Ba4Ag3Ge20 in Pm-3n | DFT-r2SCAN | volumetric mass density: 6.00 g cm⁻³ | energy above the lowest-energy combination of other phases: -20 meV per atom | atomization energy per atom: 3.79 eV per atom | Fermi-level density of states: 0.31 per eV per atom